Task: estimate the PET-OMAD-S+D3(BJ) (machine-learned potential) result for hexagonal AlInO3 (space group P6_3/mmc).
Answer: unit-cell volume (Z = 2) 107.7 Å³ and volume per atom 10.77 Å³

Task: estimate the hybrid DFT (HSE06) result for orthorhombic Mo3C (space group Pnma).
Answer: volume of the conventional unit cell (Z = 4) 201.0 Å³ and volume per atom 12.56 Å³

Task: estimate the PET-MAD-S 1.6 (machine-learned potential) result for trigonal Ga3AlP2Sb2 (space group P3m1).
Answer: cell volume V 195.8 Å³ and number of atoms in the cell 8

Q: What does DFT (r2SCAN) give for hexagonal TaPbS2 (space group P6_3/mmc)?
A: The conventional cell volume is 175.7 Å³ and the number of atoms in the cell is 8.

Q: What does DFT (r2SCAN) give for rock-salt silver bromide?
A: The cell volume (Z = 4) is 193.4 Å³ and the volume per atom is 24.18 Å³.

Q: What does DFT (PBEsol) give for zircon (ZrSiO4)?
A: The volume of the unit cell is 262.2 Å³, the number of atoms in the cell is 24 and the volume per atom is 10.92 Å³.

Q: What does GFN1-xTB (tight binding) give for rhombohedral InGa4N5 (space group R3m)?
A: The cell volume V (hexagonal axes) is 409.9 Å³, the number of formula units Z is 3 and the volume per atom is 13.66 Å³.

Q: What does RPBE give for B33 ZrNi (space group Cmcm)?
A: The cell volume V is 137.5 Å³ and the number of atoms in the cell is 8.

Q: What does DFT (r2SCAN) give for monoclinic CaVAsO6 (space group Cm)?
A: The unit cell volume (18 atoms) is 257.2 Å³ and the volume per atom is 14.29 Å³.

Task: estimate the DFT (PBEsol) result for rhombohedral lanthanum aluminate.
Answer: unit cell volume (hexagonal axes) 323.7 Å³ and number of formula units Z 6

Q: What does DFT (PBEsol) give for trigonal Ti4In2BO (space group P-3m1)?
A: The volume of the conventional unit cell is 119.9 Å³, the number of formula units Z is 1 and the volume per atom is 14.99 Å³.

Q: What does DFT (r2SCAN) give for CaMg2Pt3 (space group P6/mmm)?
A: The unit cell volume is 112.7 Å³ and the number of atoms in the cell is 6.

Task: estimate the DFT (r2SCAN) result for Sc6Ru3Pd2 (space group Immm).
Answer: cell volume V (22 atoms) 396.3 Å³

Q: What does DFT (r2SCAN) give for orthorhombic Y2PdCu3 (space group Fmmm)?
A: The conventional cell volume (48 atoms) is 897.1 Å³.

Task: estimate the DFT (PBEsol) result for orthorhombic HfSnSiGeO8 (space group Imm2).
Answer: unit cell volume (24 atoms) 250.6 Å³

Q: What does r²SCAN+rVV10 give for HZO (space group P2_1/c)?
A: The volume of the conventional unit cell (12 atoms) is 151.6 Å³ and the volume per atom is 12.63 Å³.